NaLi3Np2Se6 in C2/m by r²SCAN => cohesive energy of the solid 4.00 eV per atom, mass per unit volume 5.81 g/cm³, spin-orbit-corrected formation energy per atom -1.524 eV per atom
InZn6Ba12 in Im-3, No. 204 by r²SCAN => cohesive energy of the solid 2.03 eV per atom, mass per unit volume 4.41 g/cm³
BaSrCa2 in Cm by r²SCAN => cohesive energy of the solid 1.96 eV per atom, mass per unit volume 2.45 g/cm³
Ca4Sr4Ba3 in C2/m, No. 12 by r²SCAN => cohesive energy of the solid 1.93 eV per atom, mass per unit volume 2.65 g/cm³
Ag2MgCa8 in Immm, No. 71 by r²SCAN => cohesive energy of the solid 2.28 eV per atom, mass per unit volume 2.37 g/cm³
CuAlS2 (copper aluminium disulphide) in R-3m, No. 166 by AFQMC => cohesive energy of the solid 4.223 eV per atom
Ca3Sr4Ba2 in C2/m, No. 12 by r²SCAN => cohesive energy of the solid 1.91 eV per atom, mass per unit volume 2.58 g/cm³
K3PaU3S8 in R-3m by r²SCAN+rVV10 => cohesive energy of the solid 5.28 eV per atom, mass per unit volume 5.14 g/cm³, spin-orbit-corrected formation energy per atom -1.764 eV per atom
AlSiSe in R-3m by AFQMC => cohesive energy of the solid 4.263 eV per atom